Calculated properties

1. KTP-type KCr(PO4)F: r²SCAN+U Curie transition temperature 7.6 K, T_MFA 17 K, paramagnetic Curie–Weiss temperature 17 K
2. Rb2GaTe3O12 [R-3m]: r2SCAN Curie transition temperature 66 K, T_MFA 87 K, paramagnetic Curie–Weiss temperature 87 K, magnon energy bandwidth 432 meV
3. V4O3F5 [Cm]: r²SCAN+U Curie transition temperature 150 K, T_MFA 765 K, paramagnetic Curie–Weiss temperature 732 K, magnon energy bandwidth 333 meV
4. Ag3PdBr8 [R-3m]: r2SCAN Curie transition temperature 113 K, T_MFA 264 K, paramagnetic Curie–Weiss temperature 230 K, magnon energy bandwidth 961 meV
5. CoSiF6·6H2O [P-1]: r²SCAN+U+rVV10 Curie transition temperature 0.15 K, T_MFA 0.22 K, paramagnetic Curie–Weiss temperature 0.22 K, magnon energy bandwidth 0.076 meV, magnon stiffness 0.21 meV Å², exchange stiffness constant 0.00 pJ/m; vs experiment: CoSiF6(H2O)6 (low-temperature modification): Curie-Weiss temperature = -0.15 K (in the basal plane, fit 1.3-4.2 K, perpendicular to hexagonal axis of room-temperature form, magnetic susceptibility)
6. RhPd4Pt4 [I4/mmm]: r2SCAN Curie transition temperature 508 K, T_MFA 630 K, paramagnetic Curie–Weiss temperature 533 K, magnon energy bandwidth 931 meV
7. AgReBr6 [R-3]: r2SCAN Curie transition temperature 282 K, T_MFA 350 K, paramagnetic Curie–Weiss temperature 350 K, magnon energy bandwidth 119 meV
8. cubic perovskite barium ruthenate [Pm-3m]: r2SCAN Curie transition temperature 403 K, T_MFA 681 K, paramagnetic Curie–Weiss temperature 681 K, magnon energy bandwidth 513 meV; vs experiment: Curie temperature = 60 K (cubic perovskite, synthesised at 18 GPa)
9. Ti3VIr2 [P-3m1]: r2SCAN Curie transition temperature 393 K, T_MFA 475 K, paramagnetic Curie–Weiss temperature 475 K, magnon energy bandwidth 332 meV
10. HfVRhAl [F-43m]: r2SCAN Curie transition temperature 699 K, T_MFA 908 K, paramagnetic Curie–Weiss temperature 908 K, magnon energy bandwidth 259 meV, magnon stiffness 499 meV Å², exchange stiffness constant 9.5 pJ/m